{"compound": "monoclinic MgCdCl4", "space_group": "C2/m, No. 12", "method": "PBE+D3", "unit cell volume (12 atoms) [Å³]": 288.4}
{"compound": "tetragonal NaPt2Be2", "space_group": "I4/mmm, No. 139", "method": "LDA", "unit cell volume [Å³]": 145.3, "number of atoms in the cell": 10}
{"compound": "rhombohedral ScYAsBi", "space_group": "R3m, No. 160", "method": "PET-OMat-S (machine-learned potential)", "unit cell volume (hexagonal axes, Z = 3) [Å³]": 311.3}
{"compound": "Li2Ta2SeS3", "space_group": "P3m1", "method": "PET-OMat-S (machine-learned potential)", "unit cell volume [Å³]": 131.4, "number of formula units Z": 1}
{"compound": "Si7Se2", "space_group": "I-4m2", "method": "r²SCAN+rVV10", "unit cell volume (18 atoms) [Å³]": 394.9, "volume per atom [Å³]": 21.94}
{"compound": "tetragonal MgLa3Y2", "space_group": "P4/mmm, No. 123", "method": "OFR2", "unit cell volume (6 atoms) [Å³]": 198.3}
{"compound": "tetragonal InAl4Sb5", "space_group": "I-4m2, No. 119", "method": "PET-OMAD-S (machine-learned potential)", "unit cell volume [Å³]": 602.9, "number of formula units Z": 2}
{"compound": "monoclinic InGa2TeSe2", "space_group": "Cm, No. 8", "method": "MACE-MPA-0+D3(BJ) (machine-learned potential)", "unit cell volume (Z = 4) [Å³]": 665.6, "volume per atom [Å³]": 27.73}
{"compound": "SrPd2Ga", "space_group": "R-3m", "method": "r2SCAN", "unit cell volume (hexagonal axes) [Å³]": 698.8, "number of atoms in the cell": 36}
{"compound": "monoclinic Y4N2STe2", "space_group": "C2/m, No. 12", "method": "PBEsol", "unit cell volume [Å³]": 420.3, "number of atoms in the cell": 18, "volume per atom [Å³]": 23.35}
{"compound": "WNbS3Se", "space_group": "Cm", "method": "GFN1-xTB (tight binding)", "unit cell volume (Z = 4) [Å³]": 397.6}
{"compound": "hexagonal Ag3Ni2In", "space_group": "P-6m2, No. 187", "method": "SevenNet-l3i5 (machine-learned potential)", "unit cell volume (6 atoms) [Å³]": 99.12}
{"compound": "monoclinic La6IrPt3", "space_group": "P21/c, No. 14", "method": "r2SCAN", "unit cell volume (Z = 2) [Å³]": 602.2, "volume per atom [Å³]": 30.11}
{"compound": "orthorhombic Ba4GaAl3", "space_group": "Pmm2, No. 25", "method": "r2SCAN", "unit cell volume (8 atoms) [Å³]": 297.9}
{"compound": "CsCl-type YAl", "method": "r2SCAN", "unit cell volume (2 atoms) [Å³]": 46.76}
{"compound": "KBiHf2O6", "space_group": "P4/mmm", "method": "MACE-MPA-0 (machine-learned potential)", "unit cell volume (10 atoms) [Å³]": 140.7}
{"compound": "rhombohedral PbCd3S4", "space_group": "R3m, No. 160", "method": "SevenNet-0 (machine-learned potential)", "unit cell volume (hexagonal axes) [Å³]": 675.9, "number of atoms in the cell": 24}
{"compound": "rhombohedral Zn6HgS6Se", "space_group": "R3m, No. 160", "method": "r2SCAN", "unit cell volume (hexagonal axes) [Å³]": 875.0, "number of atoms in the cell": 42, "volume per atom [Å³]": 20.83}
{"compound": "BiAuBr6", "space_group": "P-1", "method": "r²SCAN+rVV10", "unit cell volume [Å³]": 528.3, "number of formula units Z": 2}
{"compound": "hexagonal AlB3N4", "space_group": "P-6m2, No. 187", "method": "PBE+D3(BJ)", "unit cell volume (8 atoms) [Å³]": 85.89}
{"compound": "monoclinic Li4Ni3SnO8", "space_group": "C2/m, No. 12", "method": "r²SCAN+U", "unit cell volume (32 atoms) [Å³]": 290.9}
{"compound": "hexagonal Au2CuSn3", "space_group": "P63/mmc, No. 194", "method": "MACE-MPA-0 (machine-learned potential)", "unit cell volume [Å³]": 268.1, "number of atoms in the cell": 12}
{"compound": "orthorhombic Ca2WO5", "space_group": "Pnma, No. 62", "method": "r2SCAN", "unit cell volume (Z = 4) [Å³]": 404.8}
{"compound": "monoclinic CoWO4(CO2)", "space_group": "Pc, No. 7", "method": "r²SCAN+U+rVV10", "unit cell volume (Z = 2) [Å³]": 302.6, "volume per atom [Å³]": 16.81}
{"compound": "cubic BaCaZr2O6", "space_group": "Fm-3m, No. 225", "method": "PBE", "unit cell volume (40 atoms) [Å³]": 587.2}
{"compound": "Al2Te3", "space_group": "Cc", "method": "r²SCAN+rVV10", "unit cell volume (Z = 4) [Å³]": 638.0}
{"compound": "trigonal CsNaZrI6", "space_group": "P312, No. 149", "method": "r²SCAN+rVV10", "unit cell volume (9 atoms) [Å³]": 436.8}
{"compound": "orthorhombic CaGaAl2", "space_group": "Pnma, No. 62", "method": "r2SCAN", "unit cell volume [Å³]": 348.3, "number of atoms in the cell": 16}
{"compound": "triclinic SrIn2WTe6", "space_group": "P-1, No. 2", "method": "r2SCAN", "unit cell volume [Å³]": 1424, "number of atoms in the cell": 40, "volume per atom [Å³]": 35.60}
{"compound": "monoclinic Mo3Al3SiGe2", "space_group": "C2, No. 5", "method": "PET-OMat-S (machine-learned potential)", "unit cell volume (18 atoms) [Å³]": 268.9}
{"compound": "monoclinic LaY3Bi8Ta4O28", "space_group": "P2/m, No. 10", "method": "r²SCANh", "unit cell volume (Z = 1) [Å³]": 643.3}
{"compound": "rhombohedral BaHf3P4", "space_group": "R-3m, No. 166", "method": "r2SCAN", "unit cell volume (hexagonal axes) [Å³]": 499.9, "number of atoms in the cell": 24}